First-principles data

Crystal, Space group, Theory, g(EF) [per eV per atom]
NiPt3, "C2/m, #12", r²SCAN, 0.86
LiBa2OsN4, "P21/m, #11", r²SCAN, 0.30
ScGa, "Cmmm, #65", r²SCAN, 0.44
Y5CoZn4, P4/mmm, r²SCAN, 0.74
α′-Ag3In, "Pm-3m, #221", r²SCAN, 0.29
Mg4CuIn3, P4/mmm, r²SCAN, 0.35
Sr3LaCu2O8, "Amm2, #38", r²SCAN, 0.17
SrRhSn2, "Cmcm, #63", r²SCAN, 0.43
LaFe4Zn8, "I4/mmm, #139", r²SCAN, 0.50
LaMgB12, P4/mmm, r²SCAN, 0.079
Mn2Al, "I4/mmm, #139", r²SCAN, 0.77
FeHf5Te3, "Pnma, #62", r²SCAN, 0.51
TiZn12, I4/mmm, r²SCAN, 0.21
FeNi14Al, "Amm2, #38", r²SCAN, 1.05
CaIrZnIn, "Cmc21, #36", r²SCAN, 0.55
Zr6FeAg2, "P-62m, #189", r²SCAN, 0.96
In6Ga7, "R-3m, #166", r²SCAN, 0.41
HfZrSi2, Amm2, r²SCAN, 0.23
ScZnGa2, "Cmcm, #63", r²SCAN, 0.41
WFe5Al4, "P4/mmm, #123", r²SCAN, 0.52
LaZn2Sn2, "I4/mmm, #139", r²SCAN, 0.24
Mn2AsO6, "P42/mnm, #136", r2SCAN+U, 0.15
Ba6Se3I2, "C2/m, #12", r2SCAN+rVV10, 0.51
SrPd5In7, Imm2, r²SCAN, 0.44